Computed values

rhombohedral BaSrCuGe (space group No. 160) by r²SCAN+rVV10 -> elastic shear modulus 8.7 GPa, Young's modulus of elasticity 22.9 GPa, ν 0.31, D$_{calc}$ 4.33 g/cc, bulk modulus 20.1 GPa, universal anisotropy index A^U 11
orthorhombic LaMg$_{2}$TaN$_{4}$ (space group No. 31), at 300 K by r²SCAN -> phonon thermal conductivity along the a axis 13 W/(m·K), κ$_{L}$,b 5.6 W/(m·K), lattice thermal conductivity along the c axis 8.3 W/(m·K)